Simulation summary

crystal, symmetry, method, result
Li2AcNpF8, #82, r2SCAN+U, abs(m_spin) on Np (SOC) 3.38 Bohr magnetons; net spin moment with SOC 3.88 μB per formula unit
Ta2NbMoS8, #25, r2SCAN+rVV10, abs(m_spin) on Nb (SOC) 0.45 Bohr magnetons
KTlFeBr5, #15, r2SCAN+U+rVV10, abs(m_spin) on Fe (SOC) 3.86 Bohr magnetons
CaCo4Sn12, #204, DFT-r2SCAN, abs(m_spin) on Co (SOC) 0.75 Bohr magnetons